MgTe2O5 (space group Pbcn), native oxygen interstitial (O_i), in the growth limit that most favours this defect | r2SCAN with HSE06 band edges (remark: further charges may be stable) | midgap formation energy 1.28 eV
C3Se2Cl4 (space group P2_1/m) | r2SCAN with spin–orbit coupling | spin splitting ΔEVB 0.00 meV | linear spin-splitting coefficient for holes 0.00 eV Å | SOC-induced conduction-band spin splitting 0.00 meV | linear spin-splitting coefficient of the conduction band 0.00 eV Å
Y3TaO7 (space group C2221) | DFT-r2SCAN | average linear thermal expansivity at T = 300 K 4.2 ppm/°C | average linear CTE (300–1000 K) 5.3 ppm/°C | coefficient of thermal expansion at 300 K in the full quasiharmonic approximation 4.3 ppm/°C | average Gruneisen parameter at 300 K 0.72 | rate of pressure rise with temperature at constant volume at 300 K 1.8 MPa/K | zero-point volume expansion 0.54 % of volume
Sr2AgAu4Ga3 (space group P-4m2) | DFT-r2SCAN | bare plasma frequency ωpl 5.22 eV | square root of the mean-square Fermi velocity 7.60 ×10⁵ m/s | figure of merit ρ0λ 14.3 ×10⁻¹⁶ Ω m² | lowest plasma frequency ωp 4.50 eV | largest principal plasma frequency 5.55 eV | electrical resistivity times electron mean free path (ρ·λ) for transport along the best axis 12.1 ×10⁻¹⁶ Ω m²
Pa2O2SeS2 (space group R-3m) | r2SCAN+rVV10 | number of 4p electrons per selenium atom in filled states 4.4 | mean energy of the filled selenium 4p states measured from the valence band edge -2.10 eV | number of 3p electrons per sulfur atom in filled states 4.3 | mean energy of the filled sulfur 3p states measured from the valence band edge -2.15 eV
MnPtGeO6 (space group P-31c) | r2SCAN+U | arithmetic mean of the phonon frequencies 418 cm^-1 | first-moment Debye temperature 802 K | maximum phonon gap 39 cm^-1 | zero-point energy (ZPE) 77.8 meV/atom | cV(298 K) 0.379 kJ/(kg K)
NiTa2O6 (space group P321) | r2SCAN+U | number of 3d electrons per nickel atom in filled states 8.2 | mean energy of the filled nickel 3d states measured from the valence band edge -2.50 eV | number of 5d electrons per tantalum atom in filled states 2.3 | mean energy of the filled tantalum 5d states measured from the valence band edge -4.27 eV | number of 2p electrons per oxygen atom in filled states 5.0 | mean energy of the filled oxygen 2p states measured from the valence band edge -3.00 eV
NaNbO2 (space group P6_3/mmc) | GW (G0W0@r2SCAN) | calculated direct gap Eg^dir 2.45 eV | VBM quasiparticle weight Z 0.75 | renormalisation factor Z at the conduction-band minimum 0.76 | calculated Eg^SOC 2.32 eV | calculated direct band gap with SOC 2.39 eV
Co4RhGa5 (space group P4/mmm) | DFT-r2SCAN | elastic constant C11 266 GPa | elastic constant C12 149 GPa | elastic constant C13 144 GPa | elastic constant C33 315 GPa | elastic constant C44 111 GPa | elastic constant C66 118 GPa
Mg4Pt2InGe (space group P-6m2) | DFT-r2SCAN | shortest Pt–Ge bond length 2.60 Å | shortest Pt–In bond length 2.60 Å | shortest Mg–Pt bond length 2.80 Å
YVGe (space group P4/nmm) | DFT-r2SCAN | formation energy -0.65 eV per atom
BiMn(AsO4)2 (space group I-4m2) | r2SCAN+U | number of 6s electrons per bismuth atom in filled states 1.6 | Bi 6s-band center vs. EF (occupied states) -8.09 eV | number of 6p electrons per bismuth atom in filled states 1.1 | Bi 6p-band center vs. EF (occupied states) -4.88 eV | number of 3d electrons per manganese atom in filled states 5.1 | Mn 3d-band center vs. EF (occupied states) -2.03 eV
amorphous HfSiO4 with a Ba3Rh metal gate | DFT-r2SCAN (remark: a learned potential made the glass; this method failed a lab check: effective work function on HfO₂) | effective workfunction Φ_eff 3.689 eV
Ni5PdIn2 (space group I4/mmm) | PBEsol+SOC | density of electronic states g(E) within roughly 0.2 eV on either side of the Fermi level 1.022 states/eV per atom | largest local magnetic moment (spin contribution) 0.297 μ_B | largest magnitude of the atomic orbital moment μL 0.024 μ_B
KBa3IrO6 (space group R-3c) | DFT-r2SCAN | G 39.1 GPa | Young's modulus E 101 GPa | negative ratio of transverse to axial strain 0.29 | density ρ 6.59 g/cc | bulk modulus of elasticity 80.2 GPa | universal anisotropy index A^U 0.08
SrV4O10 (space group P-1) | r2SCAN+U | bulk modulus K 100 GPa